Calculated properties

| compound | space group | method | result |
|---|---|---|---|
| trigonal Li3FrS2 | P-3m1 | Hartree-Fock | cell volume 233.0 Å³; number of formula units Z 1 |
| monoclinic UNaRb2Br6 | P21/c | r2SCAN+U | cell volume 729.4 Å³; number of atoms in the cell 20 |
| LuBiHfO2 | I4mm | DFT-r2SCAN | cell volume (10 atoms) 171.1 Å³; volume per atom 17.11 Å³ |
| monoclinic Na6Si3OS8 | P21/c | optB88-vdW | cell volume (Z = 4) 1567 Å³ |
| hexagonal Ag6Ca2Sr | P6/mmm | DFT-r2SCAN | cell volume 219.5 Å³; number of formula units Z 1 |
| orthorhombic Bi2SnBa2 | Immm | PET-OMat-S (machine-learned potential) | cell volume (10 atoms) 392.2 Å³; volume per atom 39.22 Å³ |
| WS3 | Pm-3m | DFT-r2SCAN | cell volume 101.3 Å³; number of atoms in the cell 4 |
| W | P63/mmc | DFT-PBE | cell volume (2 atoms) 32.85 Å³; volume per atom 16.42 Å³ |
| orthorhombic Ge2Se3Cl2 | Amm2 | rev-vdW-DF2 | cell volume 384.9 Å³; number of formula units Z 2 |
| CuSe3Br | Pmna | HSE06+D3 | cell volume 465.8 Å³; number of formula units Z 4; volume per atom 23.29 Å³ |
| NiAs-type NiTe | - | DFT-PBEsol | cell volume (Z = 2) 70.78 Å³ |
| rhombohedral AlZnSbS | R3m | DFT-PBEsol | cell volume (hexagonal axes, Z = 3) 290.1 Å³; volume per atom 24.18 Å³ |